We ran DFT-HSE06 on the (010) surface of CaPb2Te3 (Immm) (9.6 Å film) and found that its E$_{vac}$ − E$_{CBM}$ is 3.23 eV. When a two-dimensional structure of Sc$_{2}$S$_{2}$BrI (No. 25) (1-layer-thick film) is calculated with r2SCAN+D3(BJ) (remark: doubtful), the E$_{vac}$ − E$_{CBM}$ is 4.33 eV. When the (1 0 0) surface plane of YSc$_{2}$N$_{3}$ (No. 11) (film thickness 11.3 Å) is calculated with HISS, the E$_{vac}$ − E$_{CBM}$ is 2.50 eV. We ran DFT-r2SCAN on the (0001) surface plane of Ba$_{2}$CdB$_{6}$O$_{12}$ (No. 148) (Ba-terminated, with 3 O beneath, from the bulk band edges) and found that its E$_{vac}$ − E$_{CBM}$ is 0.40 eV. When the (11$\bar{2}$0) surface plane of LiSnBr$_{3}$ (No. 161) (film thickness 10.8 Å) is calculated with DFT-PBEsol, the E$_{vac}$ − E$_{CBM}$ is 3.76 eV. When the (010) surface of Ca6Te5Se (C2/m) (ending in Ca2Te2 over Ca2TeSe, from the bulk band edges) is calculated with r2SCAN+rVV10, the E$_{vac}$ − E$_{CBM}$ is 3.13 eV. We ran DFT-HSE06 on the (105) surface of Ag3InAl2Se6 (I-4) (ending in InSe over Se, from the bulk band edges) and found that its E$_{vac}$ − E$_{CBM}$ is 4.46 eV. When the (1 1 0) surface plane of CdBeTe$_{2}$ (No. 26) (CdBeTe-terminated, with Te beneath, from the bulk band edges) is calculated with DFT-HSE06, the E$_{vac}$ − E$_{CBM}$ is 3.12 eV. We ran DFT-HSE06 on the (100) surface of Al2O3 (Pbcn) (ending in O over Al, from the bulk band edges) and found that its E$_{vac}$ − E$_{CBM}$ is 0.29 eV. In the lab, Al2O3 (phase not stated) shows a surface electron affinity of 1 eV. When the (1 0 0) surface plane of monoclinic Lu$_{2}$O$_{3}$ (film thickness 4.5 Å) is calculated with r2SCAN+D3(BJ)-ATM, the E$_{vac}$ − E$_{CBM}$ is 2.06 eV. Experimentally, Lu2O3 (Ia-3) has a surface electron affinity of 2 eV. When the (0 0 1) surface plane of RbH$_{2}$I$_{3}$O$_{9}$ (No. 1) (terminated by IO (out of IO$_{2}$), with H (out of HI) and O beneath, from the bulk band edges) is calculated with DFT-r2SCAN, the E$_{vac}$ − E$_{CBM}$ is 2.29 eV. We ran DFT-r2SCAN on the (0 0 1) surface plane of AgCuF$_{3}$ (No. 62) (film thickness 8.3 Å) (remark: doubtful) and found that its E$_{vac}$ − E$_{CBM}$ is 6.06 eV. When the (010) surface of CdHg2S2Se (Cmc21) (3.6 Å film) is calculated with DFT-r2SCAN, the E$_{vac}$ − E$_{CBM}$ is 4.17 eV. When the (10$\bar{1}$0) surface plane of Zn$_{4}$Ta$_{2}$O$_{9}$ (No. 165) (Zn$_{2}$O$_{2}$-terminated, with O beneath, from the bulk band edges) is calculated with DFT-r2SCAN, the E$_{vac}$ − E$_{CBM}$ is 2.98 eV. We ran DFT-HSE06 on the (010) surface of C8H12Li2N2O13 (P21/m) (ending in HO2 (out of C2HO2) over 2 H, 2 C (out of C2HO2), O, O, O, 2 C, 3 H, Li2O3N2, 3 H, 2 C, O, O, O and C2HO2, from the bulk band edges) and found that its E$_{vac}$ − E$_{CBM}$ is 5.21 eV. When the (1 0 $\bar{1}$) surface plane of Li$_{2}$Cu$_{2}$TeO$_{6}$ (No. 12) (O-terminated, with 2 O beneath, from the bulk band edges) is calculated with DFT-HSE06, the E$_{vac}$ − E$_{CBM}$ is 3.28 eV. When the (001) surface of CoSF (P2/m) (ending in S over Co, from the bulk band edges) is calculated with DFT-r2SCAN, the E$_{vac}$ − E$_{CBM}$ is 4.45 eV. When the (0 0 1) surface plane of In$_{2}$AlSb$_{3}$ (No. 119) (terminated by a half layer of In, with Sb and In beneath, from the bulk band edges) is calculated with DFT-HSE06, the E$_{vac}$ − E$_{CBM}$ is 3.65 eV. When the (1 1 0) surface plane of AgNb$_{3}$O$_{8}$ (No. 72) (terminated by 3 O, with Ag$_{2}$Nb$_{2}$ beneath, from the bulk band edges) is calculated with DFT-r2SCAN, the E$_{vac}$ − E$_{CBM}$ is 4.14 eV. When the (1 0 0) surface plane of La$_{2}$HfSe$_{5}$ (No. 62) (HfSe-terminated, with 2 Se beneath, from the bulk band edges) is calculated with DFT-HSE06, the E$_{vac}$ − E$_{CBM}$ is 4.33 eV. We ran DFT-HSE06 on the (3 1 1) surface plane of Ca$_{2}$BiO$_{4}$ (No. 227) (terminated by O (out of 4 O), with a half layer of Ca, 3 O (out of 4 O) and Bi beneath, from the bulk band edges) and found that its E$_{vac}$ − E$_{CBM}$ is 3.82 eV. We ran DFT-HSE06 on the (0 0 1) surface plane of Cu$_{2}$SiSe$_{3}$ (No. 9) (terminated by a half layer of Se, with 2 Se beneath, from the bulk band edges) and found that its E$_{vac}$ − E$_{CBM}$ is 4.77 eV. When the (001) surface of UGeO4 (I41/a) (8.2 Å film) is calculated with PBEsol+SOC, the E$_{vac}$ − E$_{CBM}$ is 4.22 eV. When the (10$\bar{1}$4) surface plane of FeAlF$_{6}$ (No. 148) (F-terminated, with F and FeAlF$_{2}$ beneath, from the bulk band edges) is calculated with DFT-HSE06, the E$_{vac}$ − E$_{CBM}$ is 7.45 eV.